Zn<sub>2</sub>S<sub>2</sub>O<sub>7</sub> (P-1) was studied in DFT (r2SCAN), where its elastic tensor component C<sub>11</sub> equals 73.4 GPa, its elastic tensor component C<sub>12</sub> equals 64.9 GPa, its elastic tensor component C<sub>13</sub> equals 49.9 GPa, its elastic tensor component C<sub>22</sub> equals 108 GPa, its elastic tensor component C<sub>23</sub> equals 59.0 GPa and its elastic tensor component C<sub>33</sub> equals 146 GPa.
Within hybrid DFT (HSE06), InLuSi<sub>2</sub>O<sub>7</sub> (C2) is found to have a calculated E<sub>gap</sub> of 5.4 eV.
ZnCa<sub>3</sub>ON<sub>2</sub> (P4/mmm) was studied in DFT (r2SCAN), where its Pugh's ductility index (B/G) equals 1.70, its longitudinal sound velocity v<sub>L</sub> equals 6.92 km s⁻¹, its transverse sound velocity equals 3.97 km s⁻¹, its mean acoustic wave velocity equals 4.41 km s⁻¹, its θ<sub>D</sub> equals 530 K and its minimal lattice thermal conductivity (k<sub>min</sub>) equals 1.3 W/(m·K).
Ta3Pd2 (I4/mmm) was studied in hybrid DFT (HSE06), where its lowest optical phonon frequency at Γ (imaginary shown as negative) equals 102.1 1/cm.
Ag<sub>3</sub>SbS<sub>3</sub> (silver thioantimonite) (P2<sub>1</sub>/c) was studied in hybrid DFT (HSE06), where its calculated minimum vertical gap between the valence and conduction bands equals 2.55 eV, its ρ equals 5.56 g cm⁻³ and its E<sub>hull</sub> (compound itself excluded from the hull) equals 5 meV/atom. In experiments on it, the density is 5.97 g/cm³ (pyrostilpnite, X-ray cell).
Within DFT (PBEsol), RhCu2In (P4/mmm) (-1.2% uniaxial strain along [001]) is found to have a lowest optical phonon frequency at Γ (imaginary shown as negative) of 128.8 1/cm.
Within r²SCAN+D4, CdLiNaO<sub>2</sub> (P3m1) (-1.5% biaxial strain in the (11-20) plane) (remark: without LO-TO splitting) is found to have a highest Γ-point phonon frequency of 512 1/cm.
VTl<sub>4</sub>F<sub>7</sub> (C2/m) was studied in r²SCAN+U, where its calculated E<sub>gap</sub> equals 1.9 eV.